Simulation summary

According to EAM (force field), Al₃Pt₇ in C2/m has a unit cell volume (20 atoms) of 300.4 Å³.
According to LDA, AlBN₂ in P3m1 has a unit cell volume (Z = 1) of 32.18 Å³.
At the MACE-MPA-0 (machine-learned potential) level, TiTaCV in R3m shows a unit cell volume (hexagonal axes) of 167.0 Å³, a number of atoms in the cell of 12 and a volume per atom of 13.92 Å³.
At the r2SCAN+rVV10 level, NO₅RbRu₃ in P2₁/m shows a unit cell volume of 297.6 Å³, a number of atoms in the cell of 20 and a volume per atom of 14.88 Å³.
According to PBEsol, Hf4CN3 in C2/m has a unit cell volume (16 atoms) of 185.6 Å³.
According to PBEsol, Cd₂MgO₃ in P3̄m1 has a unit cell volume (Z = 1) of 71.28 Å³.
At the r2SCAN level, Fe₃Ga₃HfIrRh₂Ti₂ in Cm shows a unit cell volume (Z = 2) of 324.3 Å³ and a volume per atom of 13.51 Å³.
According to r2SCAN, Zr5Si2P2 in Cmce has a unit cell volume (36 atoms) of 659.5 Å³.
At the r2SCAN+SOC level, GeSn in P6̄m2 shows a unit cell volume (4 atoms) of 115.1 Å³ and a volume per atom of 28.78 Å³.
According to PBE, Cu₂TaZr in P4mm has a unit cell volume (Z = 3) of 194.2 Å³ and a volume per atom of 16.18 Å³.
At the PBEsol level, Ca₂CdMg₃Sb₄ in Cm shows a unit cell volume of 556.7 Å³ and a number of atoms in the cell of 20.
At the r2SCAN level, niggliite (PtSn) shows a unit cell volume of 81.16 Å³ and a number of atoms in the cell of 4.
At the r2SCAN level, Ir₂LiTa in Fm3̄m shows a unit cell volume of 228.8 Å³ and a number of atoms in the cell of 16.
At the PBE level, La₂Lu₄O₉ in C2/m shows a unit cell volume of 434.4 Å³ and a number of formula units Z of 2.
According to r2SCAN, Cu₂LaO₄Y in P3̄m1 has a unit cell volume (Z = 1) of 133.8 Å³.
At the OFR2 level, AlIrRhZn in F4̄3m shows a unit cell volume (Z = 4) of 212.1 Å³.
According to r2SCAN, PbSnTe₂ in R3m has a unit cell volume (hexagonal axes) of 424.4 Å³, a number of atoms in the cell of 12 and a volume per atom of 35.37 Å³.
According to r2SCAN+rVV10, Nb₂Te₆Ti in P3̄1m has a unit cell volume (9 atoms) of 244.7 Å³.
According to PBE, OsTe2 in Pa-3 has a unit cell volume of 271.1 Å³ and a number of atoms in the cell of 12.
At the HSE06 level, Cl₆HgMnRb₂ in R3̄ (remark: not the ground state) shows a unit cell volume (hexagonal axes, 30 atoms) of 832.4 Å³.
According to PET-OMat-S (machine-learned potential), Al6N5Sb in P3m1 has a unit cell volume of 157.5 Å³ and a number of atoms in the cell of 12.
At the PBEsol+U level, O₆PbSnTi₂ in I4mm (remark: doubtful: it relaxed to a cell whose proportions differ from the given one's by over 8%) shows a unit cell volume (Z = 2) of 256.1 Å³.
At the r2SCAN+rVV10 level, At₄CaYb in P2/m shows a unit cell volume of 255.4 Å³ and a number of atoms in the cell of 6.
According to PBEsol, Bi₂SnZn in I4̄2d has a unit cell volume (Z = 4) of 545.8 Å³.
At the PBEsol level, Cd8Se3STe4 in P3m1 shows a unit cell volume (16 atoms) of 491.1 Å³.
According to r2SCAN, FeGeMn in P3m1 has a unit cell volume (6 atoms) of 80.22 Å³.
At the r2SCAN+rVV10 level, Ag₂CuSbSe₄ in I4̄2m shows a unit cell volume (Z = 2) of 405.1 Å³.
At the r2SCAN level, Cu₂Nb₂O₂Rb₃Te₆Tl in P2₁ shows a unit cell volume (32 atoms) of 1077 Å³ and a volume per atom of 33.66 Å³.
According to rev-vdW-DF2, CuSn3O4 in P4mm has a unit cell volume (8 atoms) of 134.0 Å³ and a volume per atom of 16.75 Å³.
At the r2SCAN level, B₂MoNi in Pnma shows a unit cell volume (16 atoms) of 145.4 Å³.
At the MS0 level, CrTiV₂ in P4/mmm shows a unit cell volume (Z = 1) of 54.45 Å³.
At the optB88-vdW level, rock-salt TiN in Fm-3m shows a unit cell volume (Z = 4) of 76.82 Å³ and a volume per atom of 9.602 Å³.